Simulation summary

Q: What does r²SCAN give for Ag<sub>3</sub>AuZn (C2/c)?
A: The mean bond length between the Ag site and its 12 nearest neighbours is 2.872 angstrom.